Ga₄SnO₈ [C2/m] was studied in r2SCAN+rVV10, where its m*_DOS,e equals 0.28 m0, its m*_DOS,h equals 7.11 m0, its minimum CB to CB+1 separation ΔE_min around the CBM equals 2.86 eV, its m*e along the lightest axis equals 0.27 m0, its largest principal value of the conduction-band effective mass tensor equals 0.31 m0 and its absolute CBM offset between spin channels equals 0.00 eV.
Within a calculation of effective masses (r2SCAN on HSE06's structure, without spin-orbit coupling), LiZn₂BS₄ [Pna2₁] is found to have a m*_DOS,e of 0.31 m0, a m*_DOS,h of 1.06 m0, an average hole effective mass of 0.84 m0, a minimum CB to CB+1 separation ΔE_min around the CBM of 0.14 eV, a m*e along the lightest axis of 0.20 m0 and a largest principal value of the conduction-band effective mass tensor of 0.47 m0.
AgMgInTe3 [Cm] was studied in r2SCAN+rVV10, without spin-orbit coupling, at 300 K, where its m*_DOS,e equals 0.14 m0 and its m*_DOS,h equals 1.84 m0.